Simulation summary

Calculations on Li2Ag4O3 in P-3m1 with PBE+D3(BJ) yield a conventional cell volume (Z = 1) of 112.3 Å³.
Calculations on In4Al2P3N3 in Cm with PBEsol yield a unit cell volume (Z = 2) of 432.3 Å³.
Calculations on CsPbPaS4 in Imma with r²SCAN+rVV10 yield a volume of the conventional unit cell of 884.8 Å³ and a number of atoms in the cell of 28.
With MACE-MPA-0 (machine-learned potential), we obtain for BaSrZrNbO6 in F-43m a cell volume of 580.4 Å³ and a number of formula units Z of 4.
Calculations on Bi3SbS6 in Cmc21 with r²SCAN+rVV10 yield a volume of the unit cell (Z = 4) of 1049 Å³.
Calculations on SnSi4C3Ge2 in R3m with PBEsol yield a cell volume V (hexagonal axes, Z = 3) of 456.5 Å³.
Calculations on SnGeO4 in P21/c with r2SCAN yield a volume of the unit cell of 127.6 Å³ and a number of formula units Z of 2.
With r2SCAN, we obtain for La2NiSi in P21/m a unit-cell volume of 969.2 Å³, a number of atoms in the cell of 40 and a volume per atom of 24.23 Å³.
With rVV10, we obtain for NbWS2Se2 in P-3m1 a cell volume of 248.0 Å³ and a number of formula units Z of 2.
With PBE, we obtain for NiCuSn2 in P-3m1 a volume of the unit cell (4 atoms) of 73.98 Å³.
With r2SCAN, we obtain for Ti2AlC in R-3m a cell volume V (hexagonal axes) of 167.1 Å³ and a number of atoms in the cell of 12.
With LDA, we obtain for PdNi in R-3m a unit-cell volume (hexagonal axes) of 73.92 Å³ and a number of formula units Z of 3.
With r2SCAN, we obtain for Ti8P15 in Pm a unit cell volume (23 atoms) of 334.9 Å³.
With SevenNet-0 (machine-learned potential), we obtain for NbRhPtPd in I-4m2 a unit cell volume (8 atoms) of 124.7 Å³.
Calculations on LiAgPuO4 in Imma with r²SCAN+U yield a cell volume of 381.6 Å³, a number of atoms in the cell of 28 and a volume per atom of 13.63 Å³.
With r2SCAN, we obtain for LuZnPO in R-3m a conventional cell volume (hexagonal axes, 24 atoms) of 379.7 Å³.
With HSE06, we obtain for TiV3In2 in Amm2 a cell volume V of 195.8 Å³ and a number of atoms in the cell of 12.
With PBEsol, we obtain for ilmenite TiFeO3 in R-3 a volume of the unit cell (hexagonal axes) of 303.2 Å³ and a number of atoms in the cell of 30.
Calculations on Sn3AsTe2 in C2/c with r²SCAN+rVV10 yield a unit-cell volume (24 atoms) of 687.6 Å³.
With vdW-DF3-opt2, we obtain for Mg3B4H2 in P-3m1 a unit cell volume (9 atoms) of 90.54 Å³.
Calculations on Bi4O2S2TeSe in Cm with rVV10 yield a unit cell volume of 521.7 Å³ and a number of formula units Z of 2.
Calculations on FeNb2O6 in P42/mnm with r2SCAN yield a cell volume (18 atoms) of 207.2 Å³.
Calculations on Ni4SiGe3 in Pm with PBEsol yield a cell volume of 102.4 Å³ and a number of formula units Z of 1.
Calculations on RbMgNaTe2 in I-4m2 with r2SCAN yield a conventional cell volume (Z = 2) of 352.1 Å³.